Simulation summary

## Al₃GaTi₄ in Cmmm
GGA-PBEsol results
unit cell volume: 249.3 Å³
number of formula units Z: 2
volume per atom: 15.58 Å³